First-principles data

According to DFT-r2SCAN, SnAs4O12 in Pbcn has a shear modulus of elasticity of 11 GPa and an elastic modulus (E) of 26 GPa.